Calculations on CrHf<sub>2</sub>Pd<sub>9</sub> in P4/mmm with r2SCAN meta-GGA yield a nearest neighbours (Hf–Pd) of 2.76 Å, a nearest neighbours (Cr–Pd) of 2.79 Å and a nearest neighbours (Pd–Pd) of 2.79 Å.

Calculations on C<sub>5</sub>H<sub>6</sub>MnN<sub>2</sub>O<sub>6</sub> in P2<sub>1</sub>/c with r2SCAN+U+rVV10 yield a nearest neighbours (Mn–O) of 2.13 Å.

Calculations on Ag2CuCoO4 in P2/m with r2SCAN+U yield a nearest neighbours (Co–O) of 1.90 Å, a nearest neighbours (Cu–O) of 1.98 Å and a nearest neighbours (Ag–O) of 2.08 Å.

With r2SCAN meta-GGA, we obtain for Li2USe3 in C2/m a nearest neighbours (Li–Se) of 2.78 Å and a nearest neighbours (U–Se) of 2.82 Å.